Computed values

Within r²SCAN, ZrNbF8 (Cmmm, No. 65) is found to have a conventional cell volume (20 atoms) of 271.2 Å³.
Within HSE12, La2AsTe (P6_3/mmc, No. 194) is found to have a cell volume of 255.0 Å³ and a number of formula units Z of 2.
Within PET-OMAD-S (machine-learned potential), MoIr (Pnma) is found to have a unit cell volume (16 atoms) of 232.6 Å³.
Within rev-vdW-DF2, Ge2Bi2O5 (P-3m1, No. 164) is found to have a cell volume V (Z = 1) of 139.0 Å³.
K4La7Cl25 (Pm, No. 6) was studied in HSEsol, where its unit cell volume (Z = 1) equals 963.7 Å³.
NbWIr6 (P-6m2, No. 187) was studied in CHGNet 0.3.0 (machine-learned potential), where its cell volume V equals 120.0 Å³, its number of atoms in the cell equals 8 and its volume per atom equals 15.00 Å³.
Within GFN1-xTB (tight binding), B4N3P (Amm2, No. 38) is found to have a unit cell volume of 119.2 Å³ and a number of formula units Z of 2.
CaLi2SiSTe3 (Cm) was studied in PBEsol, where its unit cell volume equals 402.3 Å³ and its number of atoms in the cell equals 16.
Within r²SCAN, La2ZrO5 (C2/m, No. 12) is found to have a conventional cell volume of 517.8 Å³, a number of atoms in the cell of 32 and a volume per atom of 16.18 Å³.
NdScTe3 (R3c, No. 161) was studied in r²SCAN, where its conventional cell volume (hexagonal axes) equals 1037 Å³ and its number of formula units Z equals 6.
ScHfFeNi (P4mm, No. 99) was studied in r²SCAN, where its unit cell volume (4 atoms) equals 62.52 Å³.
Rb2LaYO4 (P2/m, No. 10) was studied in HSE06, where its unit cell volume (8 atoms) equals 147.0 Å³.